Computed values

At the MACE-MPA-0 (machine-learned potential) level, face-centered cubic quicksilver (space group Fm-3m, #225) shows a cell volume of 119.8 Å³ and a number of atoms in the cell of 4.
According to r2SCAN, O12PaRb2U3 (space group R-3m, #166) has a conventional cell volume (hexagonal axes) of 1054 Å³ and a number of atoms in the cell of 54.
According to rSCAN, fluorite-type LaH2 (space group Fm-3m) has a unit cell volume of 181.0 Å³ and a number of atoms in the cell of 12.
At the r²SCAN+rVV10 level, CsAlCl4 (caesium tetrachloroaluminate) (space group Pnma, #62) shows a unit cell volume (Z = 4) of 745.7 Å³ and a volume per atom of 31.07 Å³.
At the GFN1-xTB (tight binding) level, Al4AsGaP4 (space group R3m, #160) shows a unit cell volume (hexagonal axes) of 648.7 Å³ and a number of formula units Z of 3.
According to PBEsol, As2CaGa2O7 (space group R32, #155) has a volume of the unit cell (hexagonal axes) of 546.2 Å³ and a number of atoms in the cell of 36.
At the r2SCAN level, CoNbP (space group Pnma, #62) shows a volume of the unit cell (12 atoms) of 151.9 Å³.
According to revTPSS, B2Ir3La (space group P6/mmm, #191) has a volume of the conventional unit cell of 81.90 Å³ and a number of formula units Z of 1.
At the SevenNet-0 (machine-learned potential) level, RuAg2O2F4 (space group C2/m) shows a unit cell volume (Z = 2) of 313.4 Å³.
According to PBE, cubic BAs (space group F-43m) has a volume of the conventional unit cell of 112.2 Å³, a number of formula units Z of 4 and a volume per atom of 14.02 Å³.
At the r2SCAN level, GeMgMnNi4Sn (space group F-43m, #216) shows a volume of the conventional unit cell of 1676 Å³ and a number of formula units Z of 16.
According to r2SCAN, CuPbY (space group P63mc, #186) has a conventional cell volume of 134.4 Å³ and a number of formula units Z of 2.
According to r2SCAN, CaBi3 (space group I4/mmm) has a unit cell volume (Z = 2) of 247.4 Å³.
According to r2SCAN, NbO8Ti3 (space group Pmm2, #25) has a conventional cell volume (Z = 1) of 209.7 Å³.
According to r²SCAN+rVV10, BiCa2 (space group P4/nmm, #129) has a unit cell volume of 193.9 Å³ and a number of formula units Z of 2.
According to PBEsol, Co3Hf2In3Ir3Lu (space group Imm2, #44) (remark: not the ground state) has a conventional cell volume (Z = 2) of 385.5 Å³.
At the PBE level, CaO6Sn2Sr (space group P4/mmm, #123) shows a conventional cell volume of 136.3 Å³ and a number of formula units Z of 1.
According to r²SCAN+rVV10, At2Zr (space group P21/m, #11) has a unit cell volume (12 atoms) of 417.2 Å³.
According to r2SCAN, PRhSm (space group I41md, #109) has a unit-cell volume (12 atoms) of 235.3 Å³.
At the PBEsol level, GaInO6Y2 (space group P-3m1, #164) shows a unit cell volume (10 atoms) of 139.7 Å³.
According to LAK, inverse spinel magnesium thioindate (space group Imma, #74) has a conventional cell volume (Z = 4) of 636.2 Å³.
According to r2SCAN, Hf6Ir8Be8Si7 (space group Fm-3m) has a volume of the unit cell of 1531 Å³ and a number of formula units Z of 4.
According to SG4, Ag3Mo (space group Pmmm, #47) has a conventional cell volume (4 atoms) of 64.95 Å³.
At the non-SCC DFTB (tight binding) level, quartz (silicon(IV) oxide) (space group P3221, #154) shows a unit cell volume of 110.6 Å³, a number of formula units Z of 3 and a volume per atom of 12.29 Å³.
At the PBE+D3(BJ) level, F2K4Se2Sr (space group P4/mmm, #123) shows a cell volume V of 323.5 Å³ and a number of atoms in the cell of 9.
According to r²SCAN+U, Ba4Fe4O11 (space group Cmmm, #65) has a volume of the unit cell of 506.2 Å³ and a number of atoms in the cell of 38.
According to PET-MAD-S 1.6 (machine-learned potential), Ca2CuZn3 (space group R-3m, #166) has a unit cell volume (hexagonal axes) of 342.6 Å³ and a number of atoms in the cell of 18.
At the PET-OMATPES (a learned potential that was trained on r²SCAN), at its own relaxed structure and not DFT's level, alpha-pentatantalum trisilicide (space group I4/mcm, #140) shows a unit cell volume of 506.6 Å³, a number of formula units Z of 4 and a volume per atom of 15.83 Å³.
According to r2SCAN, Ba2NSbZn (space group P21/m, #11) has a unit cell volume (Z = 2) of 288.2 Å³ and a volume per atom of 28.82 Å³.
According to r2SCAN, SrNi6Ge4 (space group P-6m2) has a volume of the conventional unit cell (11 atoms) of 153.1 Å³.
According to r²SCAN+U, brannerite-type MnV2O6 (space group C2/m) has a unit cell volume (Z = 2) of 203.0 Å³.
At the r²SCAN+rVV10 level, Cu2I6Th (space group C2/m, #12) shows a conventional cell volume (Z = 2) of 675.0 Å³.